DFT results

r2SCAN+rVV10 run on CsYSe4 (space group P4/nbm) finished: vibrational entropy at 50 K = 40.8 J/(mol K), vibrational entropy at 100 K = 104.4 J/(mol K), vibrational entropy at 200 K = 192.6 J/(mol K), vibrational entropy at 298 K = 249.0 J/(mol K), vibrational entropy at 600 K = 351.6 J/(mol K), vibrational entropy at 1000 K = 427.8 J/(mol K)